When monoclinic KCuVCl$_{6}$ in C2 is calculated with DFT-HSE06, the max. abs. magnetic moment per V atom (within atomic spheres) is 1.72 μ_B and the max. abs. magnetic moment per Cu atom (within atomic spheres) is 0.67 μ_B. When rhombohedral La$_{6}$ScTe$_{8}$ in R-3 is calculated with DFT-HSE06, the max. abs. magnetic moment per Sc atom (within atomic spheres) is 0.46 μ_B. When Ce2HfZrN4 in P2/m is calculated with DFT-HSE06, the max. abs. magnetic moment per Ce atom (within atomic spheres) is 0.89 μ_B. When BaSrCrO4 in P21/m is calculated with DFT-HSE06, the max. abs. magnetic moment per Cr atom (within atomic spheres) is 1.50 μ_B. When cubic Rb$_{2}$LiFeF$_{6}$ in Fm-3m is calculated with DFT-HSE06, the max. abs. magnetic moment per Fe atom (within atomic spheres) is 4.13 μ_B. When trigonal KYVBr$_{6}$ in P-31c is calculated with DFT-HSE06, the max. abs. magnetic moment per V atom (within atomic spheres) is 2.60 μ_B. We ran DFT-HSE06 on trigonal CsNaWF$_{6}$ in P-31c and found that its max. abs. magnetic moment per W atom (within atomic spheres) is 0.95 μ_B. When tetragonal Rb$_{2}$BaLaF$_{8}$ in I-4m2 is calculated with DFT-HSE06, the max. abs. magnetic moment per F atom (within atomic spheres) is 0.13 μ_B. When rhombohedral TiNb$_{2}$Se$_{2}$S$_{4}$ in R3m is calculated with DFT-HSE06, the max. abs. magnetic moment per Nb atom (within atomic spheres) is 0.50 μ_B. We ran DFT-HSE06 on monoclinic InVO$_{2}$ in C2/m and found that its max. abs. magnetic moment per V atom (within atomic spheres) is 1.52 μ_B. We ran DFT-HSE06 on monoclinic Na$_{2}$Cr(AsO$_{4}$)(CO$_{3}$) in P2$_{1}$/m and found that its max. abs. magnetic moment per Cr atom (within atomic spheres) is 2.48 μ_B. When monoclinic CeV$_{2}$F$_{8}$ in C2/m is calculated with DFT-HSE06, the max. abs. magnetic moment per V atom (within atomic spheres) is 1.87 μ_B and the max. abs. magnetic moment per Ce atom (within atomic spheres) is 0.94 μ_B. When monoclinic NiAuF$_{6}$ in C2/c is calculated with DFT-HSE06, the max. abs. magnetic moment per Ni atom (within atomic spheres) is 1.69 μ_B, the max. abs. magnetic moment per Au atom (within atomic spheres) is 0.39 μ_B and the max. abs. magnetic moment per F atom (within atomic spheres) is 0.16 μ_B. We ran DFT-HSE06 on TlGeVI6 in P312 and found that its max. abs. magnetic moment per V atom (within atomic spheres) is 2.52 μ_B and its max. abs. magnetic moment per Ge atom (within atomic spheres) is 0.12 μ_B. When tetragonal ZnIrNbO$_{6}$ in P4$_{2}$nm is calculated with DFT-HSE06, the max. abs. magnetic moment per Ir atom (within atomic spheres) is 0.84 μ_B and the max. abs. magnetic moment per O atom (within atomic spheres) is 0.16 μ_B. We ran DFT-HSE06 on orthorhombic NaLiCuF$_{4}$ in Imma and found that its max. abs. magnetic moment per Cu atom (within atomic spheres) is 0.82 μ_B.